DFT results

Within r2SCAN+rVV10, β-Co2As2O7 is found to have a unit-cell volume of 259.2 Å³ and a number of formula units Z of 2.
Within DFT-PBE, Ru2PtNi9 in P4/mmm, no. 123 is found to have a unit-cell volume (Z = 1) of 143.0 Å³ and a volume per atom of 11.92 Å³.
Cu2ZnIn2Se5 in Cm, no. 8 was studied in DFT-r2SCAN, where its unit-cell volume (Z = 2) equals 484.4 Å³.
SrCd5Bi4 in P-3m1, no. 164 was studied in DFT-r2SCAN, where its unit-cell volume equals 310.5 Å³, its number of formula units Z equals 1 and its volume per atom equals 31.05 Å³.
Rb2MgFeH6 in P-3m1, no. 164 was studied in SG4, where its unit-cell volume (Z = 1) equals 147.5 Å³.
Within PET-OMAD-S (machine-learned potential), La3AuN3 in P4/mmm, no. 123 is found to have a unit-cell volume (Z = 1) of 128.7 Å³.
Mg2NbN3 in Cmce, no. 64 was studied in PET-OMat-S (machine-learned potential), where its unit-cell volume (Z = 8) equals 625.2 Å³.
Within DFT-r2SCAN, NbIrGe in P-42m, no. 111 is found to have a unit-cell volume (12 atoms) of 219.5 Å³.